crystal & symmetry & method & unit cell volume (Z = 2) [Å³] \\
\hline
Ba$_{12}$Zr$_{9}$W$_{2}$O$_{36}$ & Cmmm, no. 65 & DFT-r2SCAN & 1765 \\